Calculated properties

| formula | symmetry | theory | remark | result |
|---|---|---|---|---|
| Al₄Mo₂O₉ (aluminum molybdenum oxide) | C2/m | r2SCAN+U | - | unit cell volume 643.8 Å³; number of formula units Z 4 |
| L10 FeNi | - | DFT (LDA) | - | unit-cell volume 20.68 Å³; number of formula units Z 1 |
| Nb₃VCr₂Co₂ intermetallic | Fmm2 | DFT-PBEsol | - | unit-cell volume (32 atoms) 431.4 Å³ |
| InGeGaTe₃ | C2 | MACE-MPA-0 (machine-learned potential) | - | unit-cell volume 337.9 Å³; number of atoms in the cell 12; volume per atom 28.16 Å³ |
| Mg₃Zn₃S₂Se₄ | Cm | DFT-PBEsol | - | unit cell volume 553.4 Å³; number of formula units Z 2; volume per atom 23.06 Å³ |
| Ti3Pt2NiSi3 | P3m1 | SCAN | - | unit cell volume (9 atoms) 141.5 Å³ |
| Ti2W2C3 | C2/m | DFT-r2SCAN | - | unit-cell volume (Z = 2) 157.4 Å³ |
| TiTaWAl₅ intermetallic | P4/mmm | DFT-PBEsol | - | cell volume V 125.1 Å³; number of atoms in the cell 8; volume per atom 15.63 Å³ |
| MgAg₂SiTe₄ | I-42m | DFT-HSE06 | - | volume of the conventional unit cell 502.7 Å³; number of formula units Z 2 |
| Cu₅Al₆ intermetallic | Immm | DFT-PBEsol | - | unit cell volume (Z = 2) 299.1 Å³; volume per atom 13.59 Å³ |
| Mg₂LaS₃ (magnesium lanthanum sulfide) | P-3m1 | DFT-HSE06 | - | cell volume V (Z = 1) 120.5 Å³ |
| KMgPO₄·H₂O | Pmn2₁ | DFT-r2SCAN | - | unit cell volume (20 atoms) 218.0 Å³ |
| Ti₄WO₁₁ (titanium tungsten oxide) | Pmm2 | DFT-HSE06 | - | cell volume V 193.1 Å³; number of formula units Z 1 |
| SrAu₂Al₃ intermetallic | P6/mmm | optB88-vdW | - | unit cell volume 122.2 Å³; number of atoms in the cell 6 |
| ordered Hg₀.₅Cd₀.₅S₀.₅Te₀.₅ | R3m | rev-vdW-DF2 | - | unit cell volume (hexagonal axes) 376.0 Å³; number of atoms in the cell 12 |
| SnGeO₄ | Cmmm | DFT (LDA) | - | unit cell volume 125.7 Å³; number of formula units Z 2; volume per atom 10.47 Å³ |
| Cs₂ZrSeCl₄ | P4mm | PBE0 | - | cell volume V 300.2 Å³; number of formula units Z 1 |
| bcc Ti | - | CHGNet 0.3.0 (machine-learned potential) | - | conventional cell volume 34.97 Å³; number of atoms in the cell 2; volume per atom 17.48 Å³ |
| TiS₂ (titanium sulfide) | P-3m1 | PBE+D3(BJ) | - | conventional cell volume 53.79 Å³; number of formula units Z 1 |
| YSc₄AlN₆ (yttrium scandium aluminum nitride) | Pm | DFT-PBEsol | - | unit cell volume (Z = 1) 135.9 Å³ |
| Mo2Al2C | P63/mmc | PET-OMAD-S (machine-learned potential) | - | conventional cell volume (10 atoms) 142.9 Å³ |
| KLaO₂ (potassium lanthanum oxide) | R-3m | DFT-PBEsol | - | conventional cell volume (hexagonal axes, Z = 3) 218.5 Å³ |
| RbAgS (rubidium silver sulfide) | P6₃/mmc | DFT-r2SCAN | - | volume of the conventional unit cell 162.1 Å³; number of formula units Z 2; volume per atom 27.02 Å³ |
| Y2MgS3 | P-3m1 | DFT-r2SCAN | - | unit-cell volume 120.8 Å³; number of atoms in the cell 6 |
| LaTh₂NiSi (lanthanum thorium nickel silicide) | Amm2 | DFT-r2SCAN | - | cell volume V 267.3 Å³; number of formula units Z 2 |
| GeIr₂O₅ | Cc | DFT-r2SCAN | - | cell volume V (160 atoms) 1702 Å³ |
| Cs2PtH6 | Fm-3m | vdW-DF | - | cell volume (36 atoms) 757.5 Å³ |
| Nb₃Mo₅ intermetallic | Cmmm | r2SCAN+SOC | - | conventional cell volume 262.8 Å³; number of formula units Z 2 |
| NiCu intermetallic | Pm-3m | PET-OMat-S (machine-learned potential) | - | conventional cell volume (2 atoms) 22.48 Å³ |
| Si3CS8 | C2 | DFT-HSE06 | - | unit-cell volume (Z = 2) 585.2 Å³ |
| Fe₂PtNi intermetallic | P3m1 | DFT-PBEsol | doubtful | unit cell volume 49.54 Å³; number of atoms in the cell 4 |
| CsLa₃CBr₆ | C2/m | r2SCAN+rVV10 | - | volume of the conventional unit cell 1467 Å³; number of atoms in the cell 44 |